First-principles data

Task: estimate the DFT-r2SCAN result for tetragonal Be2Zn2MgTe5 (I-4m2).
Answer: net magnetization 0.00 μB per atom

Task: estimate the PET-OMAD-S (machine-learned potential) result for Cs2Mg2PAs (P4mm).
Answer: lowest zone-centre optic mode frequency (negative when imaginary) 57.87 1/cm

Task: estimate the DFT-r2SCAN result for rhombohedral Ga2HgLi8 (R-3m).
Answer: ε1 at 633 nm -13 and absorptive part ε2 of the complex permittivity for 633 nm light 4.5

Task: estimate the DFT-r2SCAN result for orthorhombic ThBeN2 (Cmcm).
Answer: thorium 6d occupation number per atom 1.6, Th 6d-band center vs. VBM (occupied states) -3.37 eV, thorium 5f occupation number per atom 0.6, Th 5f-band center vs. VBM (occupied states) -2.26 eV, nitrogen 2p occupation number per atom 4.0 and N 2p-band center vs. VBM (occupied states) -2.84 eV

Task: estimate the r2SCAN+rVV10 with HSE06 band edges result for Pm-3m NiAl(110) on Pnma SrHfO3(010), fit 3 (remark: this method failed a lab check: a barrier's change between two metals on one substrate).
Answer: φBn 1.43 eV and φBp 4.31 eV

Task: estimate the DFT-r2SCAN result for triclinic PtAgF6 (P-1).
Answer: elastic modulus c24 -8.8 GPa, elastic modulus c25 -5.7 GPa, elastic modulus c26 -6.8 GPa, elastic modulus c34 1.7 GPa, elastic modulus c35 -6.4 GPa and elastic modulus c36 -2.7 GPa

Task: estimate the HSE06+D3(BJ) result for trigonal ThK2I6 (P-31m).
Answer: C33 18.46 GPa, C44 4.12 GPa and Poisson's ratio (Hill) 0.337

Q: What does DFT-HSE06 give for orthorhombic Pu2PbKCl8 (Pmmm)?
A: The theoretical band gap is 0.11 eV.

Q: What does DFT-r2SCAN give for orthorhombic Al2RhLa8 (Immm)?
A: The lightness (L*) is 83, the CIE 1976 a* coordinate is 2, the yellowness (b*) is 2 and the C* (CIELAB color) is 2.

Task: estimate the r2SCAN+rVV10 result for rhombohedral ZrHfS2 (R-3m).
Answer: net magnetization 0.00 μB per atom

Q: What does DFT-r2SCAN give for rhombohedral TcRaF6 (R-3m)?
A: The electron effective mass mn* (density of states) is 21 m_0, the 300 K effective density of conduction-band states NC is 2.5e+21 cm⁻³, the separation between the lowest conduction band and the next one of the same spin is 0.00 eV, the mh* is 16 m_0, the DOS effective mass m*_DOS (holes) is 19 m_0 and the effective density of states in the valence band at room temperature is 2.1e+21 cm⁻³.

Q: What does DD-RSH-CAM give for interstitial Cd in MgCd7O8 (P3m1) (remark: further charges may be stable)?
A: The trap level Et − Ev (2+/1+) is 2.13 eV, the trap depth Ec − Et (2+/1+) is 0.08 eV, the trap level Et − Ev (1+/0) is 2.19 eV and the trap depth Ec − Et (1+/0) is 0.02 eV.

Task: estimate the r2SCAN+rVV10 result for monoclinic In2K3CsCl6 (C2/m).
Answer: indium 5p occupation number per atom 0.8, chlorine 3p occupation number per atom 5.7 and Cl 3p-band center vs. VBM (occupied states) -1.99 eV

Task: estimate the r2SCAN+rVV10 result for CaTiSiO5 (C2/c).
Answer: pressure coefficient of the mean refractive index 0.71 10⁻³ per GPa, maximum stress-optic constant C 8.16 per TPa, highest AO figure of merit for longitudinal acoustic waves 0.35 10⁻¹⁵ s³/kg and maximum Brillouin figure of merit n⁷p²/(ρv) 71.0 10⁻⁹ m² s/kg

Task: estimate the r2SCAN+rVV10 result for C10H15NO2S (P21).
Answer: formation enthalpy -0.21 eV/atom

Q: What does DD-RSH-CAM give for H at an interstitial site in CuPt-ordered Ga2AsP?
A: The trap level Et − Ev (1+/1-) is 1.05 eV and the trap depth Ec − Et (1+/1-) is 0.87 eV.

Q: What does PBEsol+DMFT give for TaAlCo3Cu (R3m)?
A: The maximum dynamically screened moment of a d shell in the paramagnetic state is 0.355 μB, the largest instantaneous d-shell magnetic moment is 1.467 μB and the quasi-particle mass in units of the bare band mass is 1.544.

Q: What does DFT-r2SCAN give for orthorhombic Co2ScGeC (Cmcm)?
A: The (ρλ)_max (worst transport axis) is 28.0 ×10⁻¹⁶ Ω m².

Q: What does DFT-r2SCAN give for orthorhombic Al2In3AsSb4 (Imm2)?
A: The strong optical absorption onset E_onset at 10 μm⁻¹ is 1.714 eV, the reflectivity at 589 nm is 39.74 %, the optical constant n at 589 nm is 4.120, the extinction coefficient κ (λ = 589 nm) is 1.064, the optical constant n at 193 nm is 0.866 and the extinction coefficient κ (λ = 193 nm) is 2.247.

Task: estimate the DFT-r2SCAN result for monoclinic AlScLa2S6 (P21/c).
Answer: S 3p-band center vs. VBM (occupied states) -2.08 eV

Q: What does r2SCAN with HSE06 band edges give for the O vacancy in monoclinic Nb2SrO6 (P21/c) (site 4e at 0.25 0.14 0.37) (remark: further charges may be stable)?
A: The trap level Et − Ev (2+/1+) is 4.08 eV.

Task: estimate the DFT-HSE06 result for monoclinic C4H4CdN4O6 (P21/c).
Answer: theoretical band gap 4.26 eV

Task: estimate the LAK result for triclinic Be4Br6ICl (P1) (remark: doubtful: it includes the strain energy of another functional's geometry).
Answer: formation enthalpy -1.25 eV/atom

Q: What does DFT-HSE06 give for orthorhombic AgNaSbAs (Pna21)?
A: The formation enthalpy is -0.20 eV/atom.